monoclinic Ag2Au2Zn3 (C2/m) | r2SCAN meta-GGA | plasma energy: 7.68 eV | rms electron group velocity at EF: 11.7 ×10⁵ m/s | ρ0λ product: 10.2 ×10⁻¹⁶ Ω m² | lowest Drude plasma frequency: 7.28 eV | highest plasma frequency ωp in any direction: 8.12 eV | resistivity × MFP along the best axis: 9.30 ×10⁻¹⁶ Ω m²
tetragonal ScCr2Al4 (I4/mmm) | r2SCAN meta-GGA | plasma energy: 2.68 eV | rms electron group velocity at EF: 3.25 ×10⁵ m/s | ρ0λ product: 23.9 ×10⁻¹⁶ Ω m² | lowest Drude plasma frequency: 1.40 eV | highest plasma frequency ωp in any direction: 3.13 eV | resistivity × MFP along the best axis: 17.9 ×10⁻¹⁶ Ω m²
hexagonal Mg14ZnSi (P-6m2) | r2SCAN meta-GGA | plasma energy: 4.96 eV | rms electron group velocity at EF: 7.34 ×10⁵ m/s | ρ0λ product: 15.4 ×10⁻¹⁶ Ω m² | lowest Drude plasma frequency: 4.82 eV | highest plasma frequency ωp in any direction: 5.23 eV | resistivity × MFP along the best axis: 13.9 ×10⁻¹⁶ Ω m²
orthorhombic Ca2Ag3Zn4 (Fmmm) | r2SCAN meta-GGA | plasma energy: 5.23 eV | rms electron group velocity at EF: 7.06 ×10⁵ m/s | ρ0λ product: 13.8 ×10⁻¹⁶ Ω m² | lowest Drude plasma frequency: 5.13 eV | highest plasma frequency ωp in any direction: 5.32 eV | resistivity × MFP along the best axis: 13.5 ×10⁻¹⁶ Ω m²
PdSi (P4/nmm) | r2SCAN meta-GGA | plasma energy: 5.45 eV | rms electron group velocity at EF: 8.38 ×10⁵ m/s | ρ0λ product: 15.0 ×10⁻¹⁶ Ω m² | lowest Drude plasma frequency: 5.17 eV | highest plasma frequency ωp in any direction: 5.96 eV | resistivity × MFP along the best axis: 11.8 ×10⁻¹⁶ Ω m²
monoclinic Sr4GaBi (C2/c) | r2SCAN meta-GGA | plasma energy: 2.02 eV | rms electron group velocity at EF: 5.91 ×10⁵ m/s | ρ0λ product: 80.1 ×10⁻¹⁶ Ω m² | lowest Drude plasma frequency: 0.82 eV | highest plasma frequency ωp in any direction: 3.24 eV | resistivity × MFP along the best axis: 36.5 ×10⁻¹⁶ Ω m²
Fe2CoRh (P4/mmm) | r2SCAN meta-GGA | plasma energy: 6.26 eV | rms electron group velocity at EF: 5.42 ×10⁵ m/s | ρ0λ product: 8.88 ×10⁻¹⁶ Ω m² | lowest Drude plasma frequency: 5.97 eV | highest plasma frequency ωp in any direction: 6.40 eV | resistivity × MFP along the best axis: 8.85 ×10⁻¹⁶ Ω m²
YAgZn4 (F-43m) | r2SCAN meta-GGA | plasma energy: 5.40 eV | rms electron group velocity at EF: 6.33 ×10⁵ m/s | ρ0λ product: 11.3 ×10⁻¹⁶ Ω m²
tetragonal Rh2ZnGa (P4/mmm) | r2SCAN meta-GGA | plasma energy: 5.96 eV | rms electron group velocity at EF: 8.19 ×10⁵ m/s | ρ0λ product: 12.0 ×10⁻¹⁶ Ω m² | lowest Drude plasma frequency: 5.73 eV | highest plasma frequency ωp in any direction: 6.08 eV | resistivity × MFP along the best axis: 11.6 ×10⁻¹⁶ Ω m²
tetragonal Nb2PdAu (P4/mmm) | r2SCAN meta-GGA | plasma energy: 6.24 eV | rms electron group velocity at EF: 6.30 ×10⁵ m/s | ρ0λ product: 8.48 ×10⁻¹⁶ Ω m² | lowest Drude plasma frequency: 5.46 eV | highest plasma frequency ωp in any direction: 6.59 eV | resistivity × MFP along the best axis: 7.40 ×10⁻¹⁶ Ω m²
tetragonal YPt2Sn2 (P4/nmm) | r2SCAN meta-GGA | plasma energy: 5.04 eV | rms electron group velocity at EF: 6.65 ×10⁵ m/s | ρ0λ product: 13.6 ×10⁻¹⁶ Ω m² | lowest Drude plasma frequency: 4.88 eV | highest plasma frequency ωp in any direction: 5.12 eV | resistivity × MFP along the best axis: 12.9 ×10⁻¹⁶ Ω m²
tetragonal LaFeIrGe2 (I-4m2) | r2SCAN meta-GGA | plasma energy: 1.79 eV | rms electron group velocity at EF: 2.34 ×10⁵ m/s | ρ0λ product: 38.3 ×10⁻¹⁶ Ω m² | lowest Drude plasma frequency: 1.63 eV | highest plasma frequency ωp in any direction: 2.06 eV | resistivity × MFP along the best axis: 28.6 ×10⁻¹⁶ Ω m²
orthorhombic AgAu4In (Cmmm) | r2SCAN meta-GGA | plasma energy: 8.11 eV | rms electron group velocity at EF: 12.7 ×10⁵ m/s | ρ0λ product: 9.72 ×10⁻¹⁶ Ω m² | lowest Drude plasma frequency: 7.93 eV | highest plasma frequency ωp in any direction: 8.32 eV | resistivity × MFP along the best axis: 9.39 ×10⁻¹⁶ Ω m²
cubic HfPdCuZn (F-43m) | r2SCAN meta-GGA | plasma energy: 5.18 eV | rms electron group velocity at EF: 5.31 ×10⁵ m/s | ρ0λ product: 10.2 ×10⁻¹⁶ Ω m²
rhombohedral Y2Ni16Al (R3m) | r2SCAN meta-GGA | plasma energy: 2.88 eV | rms electron group velocity at EF: 1.95 ×10⁵ m/s | ρ0λ product: 16.4 ×10⁻¹⁶ Ω m² | lowest Drude plasma frequency: 2.68 eV | highest plasma frequency ωp in any direction: 2.97 eV | resistivity × MFP along the best axis: 15.5 ×10⁻¹⁶ Ω m²
ScFeOs (Imma) | r2SCAN meta-GGA | plasma energy: 4.08 eV | rms electron group velocity at EF: 4.69 ×10⁵ m/s | ρ0λ product: 14.6 ×10⁻¹⁶ Ω m² | lowest Drude plasma frequency: 3.44 eV | highest plasma frequency ωp in any direction: 5.03 eV | resistivity × MFP along the best axis: 10.4 ×10⁻¹⁶ Ω m²
hexagonal Gd3RhAu2In3 (P-62m) | r2SCAN meta-GGA | plasma energy: 2.46 eV | rms electron group velocity at EF: 3.03 ×10⁵ m/s | ρ0λ product: 27.5 ×10⁻¹⁶ Ω m² | lowest Drude plasma frequency: 2.15 eV | highest plasma frequency ωp in any direction: 2.97 eV | resistivity × MFP along the best axis: 18.1 ×10⁻¹⁶ Ω m²
tetragonal Ni3RhGa4 (I4/mmm) | r2SCAN meta-GGA | plasma energy: 4.71 eV | rms electron group velocity at EF: 4.88 ×10⁵ m/s | ρ0λ product: 11.8 ×10⁻¹⁶ Ω m² | lowest Drude plasma frequency: 4.49 eV | highest plasma frequency ωp in any direction: 4.82 eV | resistivity × MFP along the best axis: 11.0 ×10⁻¹⁶ Ω m²
tetragonal Ba2Ge2Bi (P4/mbm) | r²SCAN+rVV10 | plasma energy: 2.90 eV | rms electron group velocity at EF: 5.50 ×10⁵ m/s | ρ0λ product: 34.2 ×10⁻¹⁶ Ω m² | lowest Drude plasma frequency: 2.76 eV | highest plasma frequency ωp in any direction: 3.17 eV | resistivity × MFP along the best axis: 24.4 ×10⁻¹⁶ Ω m²
Nb3CuN (Cmcm) | r2SCAN meta-GGA | plasma energy: 3.08 eV | rms electron group velocity at EF: 2.85 ×10⁵ m/s | ρ0λ product: 15.7 ×10⁻¹⁶ Ω m² | lowest Drude plasma frequency: 2.74 eV | highest plasma frequency ωp in any direction: 3.51 eV | resistivity × MFP along the best axis: 12.3 ×10⁻¹⁶ Ω m²
monoclinic ordered Na0.5Li1.5USe3 (C2/m) | r2SCAN meta-GGA | plasma energy: 0.50 eV | rms electron group velocity at EF: 0.76 ×10⁵ m/s | ρ0λ product: 223 ×10⁻¹⁶ Ω m² | lowest Drude plasma frequency: 0.15 eV | highest plasma frequency ωp in any direction: 0.82 eV | resistivity × MFP along the best axis: 102 ×10⁻¹⁶ Ω m²
tetragonal NbCu3Zn2 (P4/mmm) | r2SCAN meta-GGA | plasma energy: 6.57 eV | rms electron group velocity at EF: 7.29 ×10⁵ m/s | ρ0λ product: 8.88 ×10⁻¹⁶ Ω m² | lowest Drude plasma frequency: 4.77 eV | highest plasma frequency ωp in any direction: 7.31 eV | resistivity × MFP along the best axis: 7.11 ×10⁻¹⁶ Ω m²
Ti2MnFe (P4/mmm) | r2SCAN meta-GGA | plasma energy: 4.82 eV | rms electron group velocity at EF: 4.32 ×10⁵ m/s | ρ0λ product: 10.5 ×10⁻¹⁶ Ω m² | lowest Drude plasma frequency: 4.77 eV | highest plasma frequency ωp in any direction: 4.94 eV | resistivity × MFP along the best axis: 10.2 ×10⁻¹⁶ Ω m²
tetragonal Ca2Rh5Ga2Ge (P4/mbm) | r2SCAN meta-GGA | plasma energy: 2.57 eV | rms electron group velocity at EF: 4.10 ×10⁵ m/s | ρ0λ product: 33.6 ×10⁻¹⁶ Ω m² | lowest Drude plasma frequency: 2.57 eV | highest plasma frequency ωp in any direction: 2.59 eV | resistivity × MFP along the best axis: 32.5 ×10⁻¹⁶ Ω m²